According to r2SCAN+rVV10, the P-43m Cu3VSe4(100)/Pm-3m SrTiO3(100) interface has a d_min (film–substrate) of 1.85 Å and a potential step due to the interface dipole of -0.698 eV.

According to r2SCAN+rVV10, the Fm-3m Au(110)/R-3c Al2O3(01-12) interface, lattice match 2 has a d_min (film–substrate) of 2.34 Å and a potential step due to the interface dipole of 0.656 eV.

According to r2SCAN+rVV10, the Pm-3m HoHg(100)/Fd-3m MgAl2O4(100) interface has a d_min (film–substrate) of 2.16 Å.

According to r2SCAN+rVV10, P4/nmm HfSiS(001) on R-3 ZnGeO3(0001) has a d_min (film–substrate) of 2.51 Å and a potential step due to the interface dipole of -0.69 eV.

According to r2SCAN+rVV10, the Pnma TiSi(001)/Immm RbO(011) interface has a d_min (film–substrate) of 1.86 Å and a potential step due to the interface dipole of 3.89 eV.

According to r2SCAN+rVV10, the Pnma TiB(001)/P4/nmm AcOBr(001) interface has a d_min (film–substrate) of 2.69 Å and a potential step due to the interface dipole of 0.54 eV.

According to r2SCAN+rVV10, the Pnma Cr3C2(001)/Fdd2 Ba3P4(010) interface has a d_min (film–substrate) of 2.27 Å and a potential step due to the interface dipole of 2.37 eV.

At the r2SCAN+rVV10 level, the Fm-3m Pt(100)/R-3m RbDyO2(10-11) interface shows a d_min (film–substrate) of 2.07 Å and a potential step due to the interface dipole of 4.53 eV.

At the r2SCAN+rVV10 level, the I4/m Nb21S8(110)/Fm-3m LiI(100) interface shows a d_min (film–substrate) of 2.83 Å.

According to r2SCAN+rVV10, the P-6m2 MoP(10-10)/P213 RuSi(100) interface has a d_min (film–substrate) of 2.25 Å and a potential step due to the interface dipole of 0.78 eV.

At the r2SCAN+rVV10 level, the Fm-3m Pt(111)/I-42m Cu2ZnGeSe4(103) interface, lattice match 2 shows a d_min (film–substrate) of 2.30 Å and a potential step due to the interface dipole of 1.07 eV.

According to r2SCAN+rVV10, the R3c LiNbO3(11-20)/P-3m1 CaMg2Bi2(10-11) interface has a d_min (film–substrate) of 1.98 Å.